DFT results

r²SCAN gives Zn2GaAl4 (R-3m) a real permittivity ε′ at 633 nm of -50 and an imaginary part of the dielectric constant at a wavelength of 633 nm of 34.
r²SCAN gives Ba2Zn2Al3 (C2/m) a real permittivity ε′ at 633 nm of 0.17 and an imaginary part of the dielectric constant at a wavelength of 633 nm of 14.
r²SCAN gives TiV4Ru5 (P4/mmm) a real permittivity ε′ at 633 nm of 11 and an imaginary part of the dielectric constant at a wavelength of 633 nm of 35.
r²SCAN gives ordered TiGa0.5Al2.5 (Pbam) a real permittivity ε′ at 633 nm of 5.3 and an imaginary part of the dielectric constant at a wavelength of 633 nm of 14.
r²SCAN gives LaNi5In7 (Imm2) a real permittivity ε′ at 633 nm of 1.6 and an imaginary part of the dielectric constant at a wavelength of 633 nm of 18.
r²SCAN gives CaAgAl6 (P4/mmm) a real permittivity ε′ at 633 nm of 11 and an imaginary part of the dielectric constant at a wavelength of 633 nm of 35.
r²SCAN gives LaNi4Sn2 (I4/mcm) a real permittivity ε′ at 633 nm of 0.18 and an imaginary part of the dielectric constant at a wavelength of 633 nm of 15.
r²SCAN predicts that BaMg4Ga (Pmma) has a real permittivity ε′ at 633 nm of -8.5 and an imaginary part of the dielectric constant at a wavelength of 633 nm of 28.
r²SCAN predicts that HfTi4Ru (C2/m) has a real permittivity ε′ at 633 nm of 6.0 and an imaginary part of the dielectric constant at a wavelength of 633 nm of 27.
r²SCAN predicts that Au6GaBi (P4/mmm) has a real permittivity ε′ at 633 nm of -18 and an imaginary part of the dielectric constant at a wavelength of 633 nm of 22.
r²SCAN gives Cu3Ag (C2/m) a real permittivity ε′ at 633 nm of -11 and an imaginary part of the dielectric constant at a wavelength of 633 nm of 6.2.
r²SCAN gives LaY3Ni8 (R3m) a real permittivity ε′ at 633 nm of -0.90 and an imaginary part of the dielectric constant at a wavelength of 633 nm of 26.
r²SCAN gives Y2Au6Al (P-3m1) a real permittivity ε′ at 633 nm of -18 and an imaginary part of the dielectric constant at a wavelength of 633 nm of 14.
r²SCAN gives TiFeAl5 (P4/mmm) a real permittivity ε′ at 633 nm of 0.98 and an imaginary part of the dielectric constant at a wavelength of 633 nm of 19.
r²SCAN predicts that Mg3Rh4Sb (R-3m) has a real permittivity ε′ at 633 nm of -1.9 and an imaginary part of the dielectric constant at a wavelength of 633 nm of 18.
r²SCAN predicts that YCuGa (P6_3/mmc) has a real permittivity ε′ at 633 nm of -7.6 and an imaginary part of the dielectric constant at a wavelength of 633 nm of 10.